Simulation summary

La₂Zn₃In₃ (space group Pmmm) by r²SCAN -> mean net atomic charge of La from Bader analysis 1.24 e, mean net atomic charge of Zn from Bader analysis -0.42 e, mean net atomic charge of In from Bader analysis -0.41 e
Na₂Te₄O₉ (space group P-1) by r²SCAN -> modulus of rigidity (G) 17.6 GPa, elastic modulus 44.3 GPa, Poisson ratio (ν) 0.26, calculated density 4.96 g/cm^3, incompressibility K 26.2 GPa, universal anisotropy index A^U 2.9
VFeCo₂ (space group R-3m) by r²SCAN -> shortest V–Co bond length 2.44 Å, shortest Fe–Fe distance 2.51 Å, shortest V–Fe bond length 2.51 Å
BaZnMnSe₃ (space group Cmcm) by r2SCAN+rVV10 -> hull distance 48 meV atom⁻¹, cohesive energy 3.93 eV per atom, calculated density 5.57 g/cm^3
alpha-ZnP₂O₆, 300 K by r²SCAN -> median vg of heat-carrying phonons along the direction of lowest κ 2.1 km s⁻¹, median lifetime of heat-carrying phonons along the direction of lowest thermal conductivity 8.3 ps
C24H12Br2O6 (space group P-1) by r²SCAN -> r2SCAN gap without SOC 3.70 eV
anatase TiO₂, Mg atom occupying a Ti lattice site adjacent to an Al atom occupying a Ti lattice site by r²SCAN (remark: the host may rearrange around Al_Ti–Mg_Ti(+1); a lower state of Al_Ti–Mg_Ti(+1) may be missing; the host may rearrange around Mg_Ti(+1)) -> binding energy for (Al_Ti–Mg_Ti)[+1] from Al_Ti[0] + Mg_Ti[+1] (energy released on pairing) 0.76 eV
BaCa₂(AsO₄)₂ (space group R-3) by r2SCAN shifted to the HSE06 gap -> direct absorption edge (α = 1 μm⁻¹) 6.13 eV, calculated absorption onset energy minus bandgap 0.14 eV, direct absorption edge (α = 10 μm⁻¹) 6.81 eV, direct absorption coefficient at 589 nm 0.00 per μm, ideal PCE at 0.5 μm absorber thickness (direct transitions only) 0.0 %
YScPd4Zn2 (space group R-3m) by r²SCAN -> Fermi-level DOS projected onto Y 4d orbitals (per eV per Y atom) 0.88, Fermi-level DOS projected onto Sc 3d orbitals (per eV per Sc atom) 0.70, Fermi-level DOS projected onto Pd 4d orbitals (per eV per Pd atom) 0.18, Fermi-level DOS projected onto Zn 3d orbitals (per eV per Zn atom) 0.009
BaPdAs (space group P-6m2) by r2SCAN+rVV10 -> ΔEf -1.1 eV per atom
monoclinic HfO2 (space group P21/c), La on Hf's site next to Sr on Hf's site by HSE (remark: the host may rearrange around La_Hf–Sr_Hf(0); the host may rearrange around Sr_Hf(0)) -> binding energy for (La_Hf–Sr_Hf)[0] from La_Hf[0] + Sr_Hf[0] (energy released on pairing) 0.72 eV
Mn₂TaGe (space group I4/mmm) by r²SCAN -> total DOS at the Fermi energy calculated with SOC 0.63 per eV per atom
Ca15Ge8SiO32 (space group P1), neutral Ge vacancy by r²SCAN -> ΔM_tot per vacancy 0.00 μ_B
ordered Mg₀.₅Zn₀.₅S₀.₅Se₀.₅ (space group P-4m2), biaxially strained by +1% in the (001) plane by HSE -> calculated bandgap 3.2 eV
NbSbO₅ (space group Cc), temperature: 300 by Boltzmann equation in PET-MAD, on a structure that the potential relaxed and DFT didn't -> Tr(κL)/3 at 300 K (BTE, ML interatomic potential) 12.31 W m⁻¹ K⁻¹, largest principal value of the lattice thermal conductivity tensor at 300 K (machine learning interatomic potential, phonon BTE) 15.69 W m⁻¹ K⁻¹, lattice contribution to the thermal conductivity at 300 K, minimized over direction (Boltzmann equation, ML interatomic potential) 8.50 W m⁻¹ K⁻¹, κL anisotropy (max/min) at 300 K from the phonon BTE with an ML potential 1.85, κL,avg (300 K, isotopically pure, BTE, MLIP) 12.33 W m⁻¹ K⁻¹, mean frequency-normalised phonon linewidth at 300 K from MLIP-based Boltzmann transport 1.40 %
CaLaFeSbO₆ (space group P1) by r2SCAN+U -> effective mass of electrons at an angle of 10° to the crystallographic b axis 0.49 m_0, electron effective mass at 16° from the c axis 0.56 m_0, electron effective mass at 17° from the normal to the bc plane 0.61 m_0